DFT results

At the HSE06 with spin–orbit coupling level, conduction-band electrons in BaCu2P2S6 (space group No. 2) shows a peak τ-scaled power factor σS²/τ at 300 K of 13 ×10¹⁰ W/(m K² s), a peak τ-scaled power factor σS²/τ at 600 K of 31 ×10¹⁰ W/(m K² s) and a peak τ-scaled power factor σS²/τ at 900 K of 42 ×10¹⁰ W/(m K² s).
At the r²SCAN+rVV10 level, Ag6Fr4S5 (space group No. 157) shows a dNN(Ag–S) of 2.36 Å and a dNN(Fr–S) of 3.51 Å.
According to PBEsol, Pt2RhZn4 (space group No. 139) has a mean density of states in a window of roughly ±0.4 eV centred on EF of 0.282 states/eV per atom.
According to r2SCAN, InAl3Sb2As2 (space group Cm) (-1.6% biaxial strain in the (010) plane) has a length of lattice vector a of 13.96 Å, a b of 4.299 Å, a cell length c of 7.247 Å, a crystallographic density Dx of 4.567 g/cm3, an average nearest-neighbor distance of 2.532 Å and a shortest Sb nearest-neighbour distance of 2.577 Å.
At the r2SCAN level, Y2ZnAl3 (space group Cmce) (no spin) shows an E_form of -0.54 eV/atom.
At the r2SCAN level, Al4MgPd2Sc (space group No. 38) shows a R at λ = 450 nm of 57 %, a R at λ = 550 nm of 54 %, a R at λ = 633 nm of 55 % and a R at λ = 650 nm of 55 %.
At the HSE06 with spin–orbit coupling level, holes in Bi2GeSe4 (space group No. 166) shows a peak τ-scaled power factor σS²/τ at 300 K of 25 ×10¹⁰ W/(m K² s), a peak τ-scaled power factor σS²/τ at 600 K of 67 ×10¹⁰ W/(m K² s) and a peak τ-scaled power factor σS²/τ at 900 K of 92 ×10¹⁰ W/(m K² s).
According to WC, F3HgTl (space group No. 221) has a theoretical Eg (direct) of 3.557 eV.
At the r²SCAN with spin–orbit coupling level, AsSbTe3 (space group No. 12) (remark: The undoped crystal's own electrons and holes change the coefficient by 10 μV/K or more up to 10¹⁸ per cm³ at 300 K, up to 10¹⁹ at 600 K and up to 10²⁰ at 900 K, and the second set's often at heavier doping and lower temperature too. Those values, of which some even have their sign reversed, hang on the gap, and on giving electrons and holes the same relaxation time. r2SCAN usually makes a gap too narrow. HSE06 gives these bands a gap of 0.35 eV) shows a σ/τ (undoped, best-conducting axis, 300 K) of 0.14 ×10¹⁸ per Ω m s, a σ/τ (undoped, best-conducting axis, 600 K) of 2.1 ×10¹⁸ per Ω m s, a σ/τ (undoped, best-conducting axis, 900 K) of 6.5 ×10¹⁸ per Ω m s, an undoped electrical conductivity over relaxation time along the second principal axis at 300 K of 0.079 ×10¹⁸ per Ω m s, an undoped electrical conductivity over relaxation time along the second principal axis at 600 K of 1.1 ×10¹⁸ per Ω m s and an undoped electrical conductivity over relaxation time along the second principal axis at 900 K of 4.3 ×10¹⁸ per Ω m s.
At the r2SCAN level, As2CaPd (space group No. 63) shows a wavelength of the reflectance dip of 650 nm and a reflectance at the local minimum of the reflection spectrum of 39 %.
At the PET-MAD-S 1.6 (machine-learned potential) level, AlCdPSe (space group No. 160) shows an elastic stiffness coefficient c44 of 25.23 GPa, a ν_VRH of 0.303, a longitudinal wave velocity of the polycrystalline aggregate of 4.916 km s⁻¹, a transverse sound velocity vt of the polycrystalline aggregate of 2.615 km s⁻¹ and a Debye temperature (elastic) of 301.7 K.
At the MACE-MPA-0 (machine-learned potential) level, CsHKP (space group No. 156) shows a frequency of the lowest Γ-point optical mode (negative values denote imaginary frequencies) of 58.21 cm⁻¹.
According to r²SCAN+rVV10, CrRb2S4Zn (space group No. 70) has a hole mass along the b-axis of 4.8 m0, a hole effective mass along a of 16 m0 and a m*h,∥c of 30 m0.
At the r²SCAN's bands fitted to HSE06's (with spin-orbit coupling) level, Ga2GeNa2S6 (space group No. 43) shows a HSE06+SOC band gap of the bands used of 3.85 eV.
At the r2SCAN level, the (0001) surface of TiNb4S8 (space group P63/mmc) shows a r²SCAN adsorption energy of H of -0.36 eV, an adsorption energy of OH calculated with the r²SCAN functional of -2.27 eV and a r2SCAN adsorption energy of H relative to that of OH of 1.91 eV.
At the r²SCAN shifted to the HSE06 gap level, Ge3P4 (space group P-43m) shows a 589 nm absorption coefficient due to k-conserving transitions of 12 per μm and an ideal solar cell efficiency for a 0.5 μm thick absorber with direct absorption only of 19.2 %.
At the r2SCAN level, LaNi2Si4Y (space group No. 38) shows an elastic stiffness constant C44 of 84.8 GPa, an elastic stiffness constant C55 of 92.0 GPa and an elastic stiffness constant C66 of 67.2 GPa.
According to r²SCAN+rVV10, BiCa2OSbSr2 (space group No. 107) has a highest lattice vibrational frequency of 378 cm⁻¹, an ωLO,max at Γ of 338 cm⁻¹, a DOS-weighted average phonon frequency ωav of 151 cm⁻¹, a Debye temperature from the mean phonon frequency of 289 K, a width of the largest phonon bandgap of 0 cm⁻¹ and a zero-point vibrational energy of 28.1 meV per atom.
At the r2SCAN level, Al3NiSi2Ti3 (space group No. 189) shows a real part of the relative permittivity at 633 nm of 6.0 and an absorptive part ε2 of the complex permittivity for 633 nm light of 18.
At the PBEsol level, MgAgZn (space group I4mm) shows an E_form of -0.15 eV/atom.
According to r²SCAN+rVV10, AgLaTe2 (space group No. 14) has an electron mass 2° off the a-axis of 0.78 m0, a b-axis electron effective mass of 1.1 m0 and an electron effective mass in a direction tilted 2 degrees from the perpendicular to the ab plane of 2.5 m0.
According to r²SCAN+rVV10, BaTi2O5(10-1)/SrTiO3(110) has a work of separation (WoS) of 2.03 J m-2, a shortest interatomic distance across the interface of 1.89 Å and a potential step due to the interface dipole of 0.122 eV.
According to r2SCAN, GaRu4Ti3 (space group No. 166) has an Im ε_inter at ħω = 0.5 eV of 40, an Im ε_inter at ħω = 0.75 eV of 10, an Im ε_inter at ħω = 1 eV of 7.6, an Im ε_inter at ħω = 1.25 eV of 9.4, an Im ε_inter at ħω = 1.5 eV of 20 and an Im ε_inter at ħω = 2 eV of 36.
At the rev-vdW-DF2 level, the (110) surface of CaY2Ru (space group P4/mmm) (9.6 Å film) (remark: doubtful: it includes the strain energy of another functional's geometry) shows a γ_surf of 1.00 J m-2.
At the r2SCAN level, Al4Zn5 (space group No. 139) shows a number of electrons in occupied 3d states per Zn atom of 9.9, a centroid of the occupied Zn 3d PDOS (EF = 0) of -7.97 eV, a number of electrons in occupied 3p states per Al atom of 2.7 and a centroid of the occupied Al 3p PDOS (EF = 0) of -4.47 eV.
At the r2SCAN level, B4V3W3 (space group No. 38) shows an elastic shear modulus of 226 GPa, a Young's modulus of elasticity of 548 GPa, a Poisson's coefficient ν of 0.21, a crystallographic density Dx of 11.7 g/cm3, a bulk modulus B of 318 GPa and a universal elastic anisotropy index of 0.06.
At the SevenNet-l3i5 (machine-learned potential) level, indium substituting for aluminum in AlZn3 (space group No. 139) (substituted fraction x = 1/8) shows a ΔE_sub of 0.48 eV.
At the r2SCAN level, CdH6KRh (space group No. 149) shows a Vzz at the Cd nucleus of 20.0 ×10²¹ V/m², an EFG asymmetry parameter η at the Cd site of 0.00, a Vzz at the H nucleus of 1.11 ×10²¹ V/m², an EFG asymmetry parameter η at the H site of 0.31, a size of the H NMR quadrupolar coupling CQ of 0.077 MHz and a highest H NQR frequency of 0.063 MHz.
According to r²SCAN with HSE06 band edges, Mg on InAlAs2(001) (remark: this method failed a lab check: a barrier's change between two contacts on one III–V crystal; this method failed a lab check: a barrier's change between two nitrides or other such compounds on Si or Ge) has an n-type barrier height of 0.24 eV and a p-type barrier height of 1.12 eV.
At the r²SCAN+rVV10 level, C2/m As2Te3(001) on F-43m InP(111)A, fit 3 shows a work of separation (WoS) of 0.800 J m-2, a shortest interatomic distance across the interface of 2.34 Å and a potential step due to the interface dipole of -0.180 eV.
At the r2SCAN level, the dirubidium chromate (001) surface (space group No. 62) (spin polarisation off) shows a surface ionisation energy of 5.49 eV.
At the r2SCAN level, As3CaCu4 (space group No. 123) shows a Ca 3d projected DOS at the Fermi level (states/eV per Ca atom) of 0.10, a Cu 3d projected DOS at the Fermi level (states/eV per Cu atom) of 0.15, an As 4s projected DOS at the Fermi level (states/eV per As atom) of 0.022 and an As 4p projected DOS at the Fermi level (states/eV per As atom) of 0.40.